{"compound": "ZnN₆", "space_group": "C2, #5", "method": "DFT (PBEsol)", "onset of strong absorption (10 per μm) [eV]": 3.872, "reflectance at 589 nm [%]": 13.01, "refractive index at 589 nm": 2.129, "extinction coefficient at 589 nm": 0.000, "refractive index at 193 nm": 0.730, "extinction coefficient at 193 nm": 1.750}
{"compound": "ordered In₀.₂Al₀.₈As₀.₈Sb₀.₂", "space_group": "I4̄m2, #119", "system": "at 8 GPa", "method": "LAK", "onset of strong absorption (10 per μm) [eV]": 3.158, "reflectance at 589 nm [%]": 27.40, "refractive index at 589 nm": 3.197, "extinction coefficient at 589 nm": 0.027, "refractive index at 193 nm": 1.622}
{"compound": "LaGaSe2", "space_group": "Pmn21", "method": "TPSS", "onset of strong absorption (10 per μm) [eV]": 2.052, "reflectance at 589 nm [%]": 43.99, "refractive index at 589 nm": 4.858, "extinction coefficient at 589 nm": 0.614, "refractive index at 193 nm": 1.378, "extinction coefficient at 193 nm": 2.339}
{"compound": "RbAgSiCl₆", "space_group": "P312, #149", "system": "at 4 GPa", "method": "TASK", "onset of strong absorption (10 per μm) [eV]": 6.906, "reflectance at 589 nm [%]": 6.725, "refractive index at 589 nm": 1.700, "extinction coefficient at 589 nm": 0.000, "refractive index at 193 nm": 1.973, "extinction coefficient at 193 nm": 0.072}
{"compound": "Sc₃InO₆", "space_group": "R3, #146", "method": "GW (G₀W₀@r2SCAN)", "onset of strong absorption (10 per μm) [eV]": 6.188, "reflectance at 589 nm [%]": 11.17, "refractive index at 589 nm": 2.004, "extinction coefficient at 589 nm": 0.000, "refractive index at 193 nm": 2.932, "extinction coefficient at 193 nm": 0.376}
{"compound": "Al₃BNP₃", "space_group": "Cm, #8", "system": "-1% biaxial strain in the (010) plane", "method": "HSE06 hybrid DFT", "onset of strong absorption (10 per μm) [eV]": 3.133, "reflectance at 589 nm [%]": 26.29, "refractive index at 589 nm": 3.103, "extinction coefficient at 589 nm": 0.061, "refractive index at 193 nm": 2.656, "extinction coefficient at 193 nm": 2.805}
{"compound": "Ba₂Pb₄TiO₈", "space_group": "I4/mmm, #139", "method": "LAK", "onset of strong absorption (10 per μm) [eV]": 2.570, "reflectance at 589 nm [%]": 24.04, "refractive index at 589 nm": 2.895, "extinction coefficient at 589 nm": 0.273, "refractive index at 193 nm": 1.729, "extinction coefficient at 193 nm": 1.495}
{"compound": "antifluorite dimagnesium carbide", "method": "DFT-LDA", "onset of strong absorption (10 per μm) [eV]": 2.396, "reflectance at 589 nm [%]": 31.13, "refractive index at 589 nm": 3.516, "extinction coefficient at 589 nm": 0.164, "refractive index at 193 nm": 2.358, "extinction coefficient at 193 nm": 2.426}
{"compound": "Ag₃P₁₁", "space_group": "Cm, #8", "system": "-2% biaxial strain in the (100) plane", "method": "DFT (PBEsol)", "onset of strong absorption (10 per μm) [eV]": 1.580, "reflectance at 589 nm [%]": 43.62, "refractive index at 589 nm": 4.511, "extinction coefficient at 589 nm": 1.279, "refractive index at 193 nm": 1.622, "extinction coefficient at 193 nm": 2.330}
{"compound": "LiBSe2", "space_group": "I-42d", "system": "-1% uniaxial strain along [001]", "method": "DFT-LDA", "onset of strong absorption (10 per μm) [eV]": 3.715, "reflectance at 589 nm [%]": 23.26, "refractive index at 589 nm": 2.863, "extinction coefficient at 589 nm": 0.000, "refractive index at 193 nm": 2.273, "extinction coefficient at 193 nm": 2.335}